Computed values

r²SCAN+rVV10 gives La2CuSnSe5 (Cmc21) an energy above hull of 60 meV/atom, a cohesive energy of 4.73 eV/atom, a states at Fermi level of 0.31 per eV per atom, an unenhanced Sommerfeld coefficient of 6.66 mJ/(mol K²), a density of 6.42 g/cm³ and a formation energy with spin-orbit coupling of -1.443 eV/atom.
r²SCAN gives Sr7Ca2 (P-62m) an energy above hull of 24 meV/atom, a cohesive energy of 1.84 eV/atom, a states at Fermi level of 1.02 per eV per atom, an unenhanced Sommerfeld coefficient of 21.60 mJ/(mol K²) and a density of 2.37 g/cm³.
r²SCAN predicts that Cs3Na2ZnF9 (P-3m1) has an energy above hull of 32 meV/atom, a cohesive energy of 3.43 eV/atom, a states at Fermi level of 0.92 per eV per atom, an unenhanced Sommerfeld coefficient of 32.4 mJ/(mol K²) and a density of 4.45 g/cm³.
r²SCAN gives Sc3InO2 (Pmmn) an energy above hull of 74 meV/atom, a cohesive energy of 5.66 eV/atom, a states at Fermi level of 0.32 per eV per atom, an unenhanced Sommerfeld coefficient of 4.56 mJ/(mol K²) and a density of 4.34 g/cm³.
r²SCAN gives Mg2Ag5Al (Pbam) an energy above hull of 10 meV/atom, a cohesive energy of 2.81 eV/atom, a states at Fermi level of 0.25 per eV per atom, an unenhanced Sommerfeld coefficient of 4.72 mJ/(mol K²) and a density of 7.43 g/cm³.
r²SCAN gives Ag3MnCr8S16 (R3m) an energy above hull of 2 meV/atom, a cohesive energy of 3.98 eV/atom, a states at Fermi level of 0.34 per eV per atom, an unenhanced Sommerfeld coefficient of 22.4 mJ/(mol K²) and a density of 4.17 g/cm³.
r²SCAN predicts that CrPd3 (I4/mmm) has an energy above hull of 7 meV/atom, a cohesive energy of 4.10 eV/atom, a states at Fermi level of 1.27 per eV per atom, an unenhanced Sommerfeld coefficient of 11.96 mJ/(mol K²) and a density of 10.45 g/cm³.
r²SCAN predicts that Ca4Ga2N (I41/amd) has an energy above hull of 5 meV/atom, a cohesive energy of 3.38 eV/atom, a states at Fermi level of 0.29 per eV per atom, an unenhanced Sommerfeld coefficient of 4.76 mJ/(mol K²) and a density of 3.24 g/cm³.
r²SCAN predicts that CeCoC2 (Cc) has an energy above hull of 0.0 meV/atom, a cohesive energy of 6.31 eV/atom, a states at Fermi level of 0.65 per eV per atom, an unenhanced Sommerfeld coefficient of 6.16 mJ/(mol K²) and a density of 7.25 g/cm³.
r²SCAN predicts that Ca2Pd2Cu (Fdd2) has an energy above hull of 16 meV/atom, a cohesive energy of 3.81 eV/atom, a states at Fermi level of 0.36 per eV per atom, an unenhanced Sommerfeld coefficient of 4.20 mJ/(mol K²) and a density of 5.73 g/cm³.
r²SCAN+rVV10 gives Y8AuTe4Se3 (R-3m) an energy above hull of 19 meV/atom, a cohesive energy of 5.23 eV/atom, a states at Fermi level of 0.52 per eV per atom, an unenhanced Sommerfeld coefficient of 19.5 mJ/(mol K²), a density of 6.41 g/cm³ and a formation energy with spin-orbit coupling of -1.693 eV/atom.
r²SCAN predicts that La2CoC4 (Ibam) has an energy above hull of 73 meV/atom, a cohesive energy of 6.39 eV/atom, a states at Fermi level of 0.25 per eV per atom, an unenhanced Sommerfeld coefficient of 4.13 mJ/(mol K²) and a density of 6.04 g/cm³.
r²SCAN gives Ba2Cu6GaSi (R-3m) an energy above hull of 57 meV/atom, a cohesive energy of 3.66 eV/atom, a states at Fermi level of 0.45 per eV per atom, an unenhanced Sommerfeld coefficient of 10.6 mJ/(mol K²) and a density of 6.46 g/cm³.
r²SCAN gives Y2Ni2Si3 (Cmcm) an energy above hull of 77 meV/atom, a cohesive energy of 5.32 eV/atom, a states at Fermi level of 0.45 per eV per atom, an unenhanced Sommerfeld coefficient of 7.42 mJ/(mol K²) and a density of 5.47 g/cm³.
r²SCAN predicts that Sr2AuGa (Amm2) has an energy above hull of 59 meV/atom, a cohesive energy of 3.07 eV/atom, a states at Fermi level of 0.76 per eV per atom, an unenhanced Sommerfeld coefficient of 7.16 mJ/(mol K²), a density of 6.04 g/cm³ and a formation energy with spin-orbit coupling of -0.614 eV/atom.
r²SCAN gives Ti3Fe2Rh (P4/mmm) an energy above hull of 0.0 meV/atom, a cohesive energy of 5.26 eV/atom, a states at Fermi level of 0.44 per eV per atom, an unenhanced Sommerfeld coefficient of 6.24 mJ/(mol K²) and a density of 7.21 g/cm³.
r²SCAN predicts that YbRuGe (P4/nmm) has an energy above hull of 0.0 meV/atom, a cohesive energy of 4.73 eV/atom, a states at Fermi level of 1.19 per eV per atom, an unenhanced Sommerfeld coefficient of 8.40 mJ/(mol K²), a density of 9.70 g/cm³ and a formation energy with spin-orbit coupling of -0.682 eV/atom.
r²SCAN predicts that Hf4SnC2S (P-6m2) has an energy above hull of 0.0 meV/atom, a cohesive energy of 7.02 eV/atom, a states at Fermi level of 0.33 per eV per atom, an unenhanced Sommerfeld coefficient of 6.32 mJ/(mol K²), a density of 11.47 g/cm³ and a formation energy with spin-orbit coupling of -1.161 eV/atom.
r²SCAN+rVV10 predicts that Ta4BTe8 (Pbam) has an energy above hull of 0.0 meV/atom, a cohesive energy of 5.07 eV/atom, a states at Fermi level of 0.25 per eV per atom, an unenhanced Sommerfeld coefficient of 7.5 mJ/(mol K²), a density of 8.53 g/cm³ and a formation energy with spin-orbit coupling of -0.473 eV/atom.
r²SCAN predicts that CaVB4 (P6/mmm) has an energy above hull of 81 meV/atom, a cohesive energy of 5.77 eV/atom, a states at Fermi level of 0.39 per eV per atom, an unenhanced Sommerfeld coefficient of 5.52 mJ/(mol K²) and a density of 3.86 g/cm³.
r²SCAN gives Ba6InGa2 (Immm) an energy above hull of 38 meV/atom, a cohesive energy of 2.60 eV/atom, a states at Fermi level of 0.89 per eV per atom, an unenhanced Sommerfeld coefficient of 18.81 mJ/(mol K²) and a density of 4.46 g/cm³.
r²SCAN+rVV10 gives Ba2HgBiAs (Cmc21) an energy above hull of 10 meV/atom, a cohesive energy of 3.16 eV/atom, a states at Fermi level of 0.012 per eV per atom, an unenhanced Sommerfeld coefficient of 0.15 mJ/(mol K²), a density of 7.14 g/cm³ and a formation energy with spin-orbit coupling of -1.018 eV/atom.
r²SCAN predicts that Ca5La (P4/mmm) has an energy above hull of 34 meV/atom, a cohesive energy of 2.36 eV/atom, a states at Fermi level of 1.10 per eV per atom, an unenhanced Sommerfeld coefficient of 15.60 mJ/(mol K²) and a density of 2.21 g/cm³.
r²SCAN predicts that Fe8Co2Zn (C2/m) has an energy above hull of 46 meV/atom, a cohesive energy of 4.44 eV/atom, a states at Fermi level of 0.40 per eV per atom, an unenhanced Sommerfeld coefficient of 10.4 mJ/(mol K²) and a density of 8.12 g/cm³.
r²SCAN predicts that MgFe2Rh4Al (P4/mmm) has an energy above hull of 0.0 meV/atom, a cohesive energy of 5.15 eV/atom, a states at Fermi level of 0.10 per eV per atom, an unenhanced Sommerfeld coefficient of 1.84 mJ/(mol K²) and a density of 8.79 g/cm³.
r²SCAN predicts that Sc3P (Cmcm) has an energy above hull of 0.0 meV/atom, a cohesive energy of 4.76 eV/atom, a states at Fermi level of 0.74 per eV per atom, an unenhanced Sommerfeld coefficient of 7.00 mJ/(mol K²) and a density of 3.35 g/cm³.
r²SCAN predicts that BaIrZn2 (Cmcm) has an energy above hull of 51 meV/atom, a cohesive energy of 3.36 eV/atom, a states at Fermi level of 0.66 per eV per atom, an unenhanced Sommerfeld coefficient of 6.20 mJ/(mol K²), a density of 8.30 g/cm³ and a formation energy with spin-orbit coupling of -0.316 eV/atom.
r²SCAN gives Ag3Zn3Ga (P-1) an energy above hull of 42 meV/atom, a cohesive energy of 2.27 eV/atom, a states at Fermi level of 0.21 per eV per atom, an unenhanced Sommerfeld coefficient of 3.50 mJ/(mol K²) and a density of 8.61 g/cm³.
r²SCAN predicts that NiGaAl (Pnma) has an energy above hull of 62 meV/atom, a cohesive energy of 4.11 eV/atom, a states at Fermi level of 0.35 per eV per atom, an unenhanced Sommerfeld coefficient of 2.43 mJ/(mol K²) and a density of 5.88 g/cm³.
r²SCAN predicts that Ac3AgHg2 (Cmmm) has an energy above hull of 0.0 meV/atom, a cohesive energy of 2.86 eV/atom, a states at Fermi level of 0.83 per eV per atom, an unenhanced Sommerfeld coefficient of 11.70 mJ/(mol K²), a density of 10.25 g/cm³ and a formation energy with spin-orbit coupling of -0.500 eV/atom.
r²SCAN gives VCr2B4 (Immm) an energy above hull of 4 meV/atom, a cohesive energy of 5.78 eV/atom, a states at Fermi level of 0.60 per eV per atom, an unenhanced Sommerfeld coefficient of 9.87 mJ/(mol K²) and a density of 5.76 g/cm³.
r²SCAN gives Mg5Ag4Sn (P4/mmm) an energy above hull of 34 meV/atom, a cohesive energy of 2.51 eV/atom, a states at Fermi level of 0.27 per eV per atom, an unenhanced Sommerfeld coefficient of 6.4 mJ/(mol K²), a density of 5.83 g/cm³ and a formation energy with spin-orbit coupling of -0.177 eV/atom.